{"formula": "NpAlCaO6", "sg": "P-31c, trigonal", "xc": "DFT-HSE06", "calculated Eg [eV]": 2.86}